First-principles data

Task: estimate the LDA result for NbPd (space group Pnma).
Answer: unit cell volume (Z = 4) 124.5 Å³

Q: What does rev-vdW-DF2 give for ZrNbN2 (space group P4/mmm)?
A: The conventional cell volume (Z = 1) is 45.76 Å³.

Task: estimate the r2SCAN result for Na3Rh2VS6 (space group C2/m).
Answer: unit cell volume (Z = 2) 427.9 Å³

Task: estimate the Vashishta (force field) result for alpha-quartz silicon dioxide.
Answer: volume of the unit cell 113.1 Å³ and number of formula units Z 3

Task: estimate the r2SCAN result for HgTaS3 (space group Cmcm).
Answer: unit cell volume 410.6 Å³ and number of formula units Z 4

Q: What does r2SCAN give for Rb2Nb3O5Cl7 (space group C2/c)?
A: The cell volume is 1573 Å³, the number of atoms in the cell is 68 and the volume per atom is 23.13 Å³.

Q: What does PBEsol+D3(BJ) give for Li6OSI2 (space group Fm-3m)?
A: The volume of the unit cell is 635.3 Å³, the number of formula units Z is 4 and the volume per atom is 15.88 Å³.

Q: What does PET-MAD-S 1.6 (machine-learned potential) give for Ge2BiSbSe5 (space group Cm)?
A: The unit-cell volume is 496.5 Å³, the number of atoms in the cell is 18 and the volume per atom is 27.58 Å³.

Task: estimate the r2SCAN result for Mo4Ir2PtAg (space group Pmm2).
Answer: volume of the conventional unit cell (8 atoms) 121.1 Å³

Task: estimate the HSE06 result for BaNCOI (space group Pnma).
Answer: conventional cell volume (Z = 4) 482.6 Å³ and volume per atom 24.13 Å³

Task: estimate the HSE06+D3 result for ZnBrCl (space group Cmc21).
Answer: unit-cell volume (12 atoms) 323.9 Å³

Q: What does PBE give for lanthanum triiodide (space group P63/m)?
A: The unit cell volume (8 atoms) is 331.7 Å³.

Q: What does r2SCAN give for PtO (space group Pnma)?
A: The cell volume V (8 atoms) is 97.12 Å³.

Q: What does PET-OMAD-S (machine-learned potential) give for CdZnS2 (space group I-42d)?
A: The unit cell volume is 348.7 Å³ and the number of formula units Z is 4.

Q: What does PBEsol give for selenium(IV) oxide (space group P212121)?
A: The unit-cell volume (Z = 4) is 174.7 Å³.

Task: estimate the r2SCAN result for defect chalcopyrite mercury gallium telluride.
Answer: cell volume (14 atoms) 458.6 Å³

Q: What does vdW-DF2 give for blythite (Mn5Si3O12)?
A: The volume of the conventional unit cell is 1771 Å³ and the number of atoms in the cell is 160.

Task: estimate the r2SCAN result for Fe4MnRuPt4Ni2 (space group P4mm).
Answer: unit cell volume 160.9 Å³, number of formula units Z 1 and volume per atom 13.41 Å³

Task: estimate the PET-OMat-S+D3(BJ) (machine-learned potential) result for LuAgS2 (space group C2).
Answer: unit cell volume (Z = 2) 164.6 Å³ and volume per atom 20.57 Å³

Task: estimate the SevenNet-0 (machine-learned potential) result for Sn2GePb (space group P3m1).
Answer: unit cell volume (4 atoms) 140.9 Å³ and volume per atom 35.22 Å³

Q: What does r2SCAN give for chalcopyrite InAlAs2 (space group I-42d)?
A: The cell volume is 407.0 Å³ and the number of formula units Z is 4.

Task: estimate the MS-PBEl result for SrPtGa6 (space group P4/mmm).
Answer: unit-cell volume 157.2 Å³, number of atoms in the cell 8 and volume per atom 19.64 Å³

Task: estimate the HISS result for Zr3Zn (space group Pmmm).
Answer: cell volume V 83.96 Å³ and number of formula units Z 1

Q: What does r²SCAN+U give for titanium difluoride (space group P42/mnm)?
A: The unit cell volume is 80.10 Å³ and the number of atoms in the cell is 6.